DFT results

compound  space group  case  method  result  experiment
arsenopyrite-type FeAsTe  -  -3% uniaxial strain parallel to [010]  r²SCAN  computed lowest direct band-gap energy E_dir 0.906 eV  -
K2NaBi  P63/mmc  -3% biaxial strain in the (0001) plane  HSE  computed lowest direct band-gap energy E_dir 0.397 eV; energy relative to the unstrained structure 8.521 meV per atom; mean in-plane stress (negative in compression) -1.206 GPa  -
wolframite-type MgWO4  P2/c  +1.12% shear strain between [100] and [010]  optB88-vdW  computed lowest direct band-gap energy E_dir 3.581 eV  unstrained MgWO4 (wolframite, P2/c): band gap 4.06 eV (direct, optical absorption)
SrCaO2  I41/amd  -  GW (G0W0 from r2SCAN)  computed lowest direct band-gap energy E_dir 5.552 eV  -
Pb2Sb2STe4  No. 160  -  LDA  computed lowest direct band-gap energy E_dir 0.302 eV  -
CaHfO3  R-3c  -  HSE  computed lowest direct band-gap energy E_dir 5.936 eV; total-energy difference E − E_Imma 5.22 meV per atom  -
ordered Ga0.875Al0.125N  No. 8  at 8 GPa  mBJ  computed lowest direct band-gap energy E_dir 3.530 eV  -
ordered Hf0.75Zr0.25Se2  No. 10  -  r2SCAN+rVV10  computed lowest direct band-gap energy E_dir 0.322 eV  -